At the r2SCAN+U level, monoclinic Pb2VF8 (C2/m) shows an absolute value of the spin moment μ_S at the V site (SOC included) of 0.77 μB.
At the r2SCAN+rVV10 level, monoclinic Rb2MnSc2Te6 (C2/m) shows an absolute value of the spin moment μ_S at the Mn site (SOC included) of 3.74 μB and a spin contribution to the total magnetic moment with SOC of 3.16 μB per formula unit.
At the r2SCAN+U+rVV10 level, triclinic RbCuAuBr6 (P1) shows an absolute value of the spin moment μ_S at the Cu site (SOC included) of 0.45 μB and a spin contribution to the total magnetic moment with SOC of 0.99 μB per formula unit.
At the r²SCAN level, orthorhombic SrMnPu2N4 (Cmcm) shows an absolute value of the spin moment μ_S at the Mn site (SOC included) of 3.06 μB and an absolute value of the spin moment μ_S at the Pu site (SOC included) of 3.51 μB.
According to r2SCAN+U, triclinic BiMnO(AsO4) (P-1) has an absolute value of the spin moment μ_S at the Mn site (SOC included) of 4.21 μB.
According to r2SCAN+rVV10, BaMn4Sb12 (Im-3) has an absolute value of the spin moment μ_S at the Mn site (SOC included) of 3.62 μB.
At the r²SCAN level, LaAl2CmO6 (Imm2) shows an abs(m_s) on Cm (SOC) of 6.29 μB and a spin contribution to the total magnetic moment with SOC of 6.83 μB per formula unit.
According to r²SCAN, tetragonal Y2CrPt9 (P4/mmm) has an absolute value of the spin moment μ_S at the Cr site (SOC included) of 3.17 μB.
According to r²SCAN, rhombohedral Co2Sn3 (R-3c) has an absolute value of the spin moment μ_S at the Co site (SOC included) of 0.86 μB and a spin contribution to the total magnetic moment with SOC of 1.49 μB per formula unit.
At the r2SCAN+rVV10 level, InCrTe2 (R3m) shows an absolute value of the spin moment μ_S at the Cr site (SOC included) of 3.37 μB.
According to r2SCAN+U+rVV10, monoclinic TlMnInCl4 (P21/m) has an absolute value of the spin moment μ_S at the Mn site (SOC included) of 4.28 μB.
At the r²SCAN level, orthorhombic Ag2BiMnS4 (Pmn21) shows an absolute value of the spin moment μ_S at the Mn site (SOC included) of 3.77 μB and a spin contribution to the total magnetic moment with SOC of 3.97 μB per formula unit.
According to r2SCAN+rVV10, K4ScNp3S8 (R-3m) has an absolute value of the spin moment μ_S at the Np site (SOC included) of 3.49 μB and a spin contribution to the total magnetic moment with SOC of 11.62 μB per formula unit.
According to r²SCAN, monoclinic Rb2K2IrO4 (C2/m) has an absolute value of the spin moment μ_S at the Ir site (SOC included) of 1.12 μB and an absolute value of the spin moment μ_S at the O site (SOC included) of 0.26 μB.
According to r²SCAN, orthorhombic NaReO2F2 (Cmcm) has an absolute value of the spin moment μ_S at the Re site (SOC included) of 0.25 μB.
According to r²SCAN, tetragonal ZrCoPt2 (I4/mmm) has an absolute value of the spin moment μ_S at the Co site (SOC included) of 1.90 μB and a spin contribution to the total magnetic moment with SOC of 1.74 μB per formula unit.